In3Sn (space group Fm-3m) / DFT (r2SCAN) / cohesive energy (E_coh) 2.54 eV per atom / density of states at the Fermi level 0.43 per eV per atom / bare electronic specific heat coefficient γ 4.08 mJ/(mol K²) / density ρ 7.14 g/cm³ / energy of formation including the spin-orbit interaction 0.075 eV per atom
Nb2NiAl3 (space group R-3m) / PBEsol+DMFT / Sommerfeld parameter γ 9.264 mJ/(mol K²)
PdPtCu2 (space group P4/mmm) / DFT (r2SCAN) / formation energy relative to the convex hull 24 meV per atom / cohesive energy (E_coh) 4.52 eV per atom / density of states at the Fermi level 0.79 per eV per atom / bare electronic specific heat coefficient γ 7.40 mJ/(mol K²) / density ρ 13.37 g/cm³ / energy of formation including the spin-orbit interaction -0.123 eV per atom
NiSbAs (space group Pmn21) / PBEsol+DMFT / Sommerfeld parameter γ 3.567 mJ/(mol K²)
Sc2PdPt3Si4 (space group P-4m2) / DFT (r2SCAN) / formation energy relative to the convex hull 23 meV per atom / cohesive energy (E_coh) 5.78 eV per atom / density of states at the Fermi level 0.48 per eV per atom / bare electronic specific heat coefficient γ 11.4 mJ/(mol K²) / density ρ 9.14 g/cm³ / energy of formation including the spin-orbit interaction -0.985 eV per atom
amorphous Ni63Si20B17 (at.%) / DFT (r2SCAN) (remark: a learned potential made the glass) / vibrational entropy S_vib at 300 K 2.95 k_B per atom / ZPVE 50.7 meV per atom
TaMoSi (space group Pnma) / PBEsol+DMFT / Sommerfeld parameter γ 5.871 mJ/(mol K²)
BaPtGa3 (space group Cmcm) / DFT (r2SCAN) / formation energy relative to the convex hull 0.0 meV per atom / cohesive energy (E_coh) 3.97 eV per atom / density of states at the Fermi level 0.34 per eV per atom / bare electronic specific heat coefficient γ 4.00 mJ/(mol K²) / density ρ 8.30 g/cm³ / energy of formation including the spin-orbit interaction -0.708 eV per atom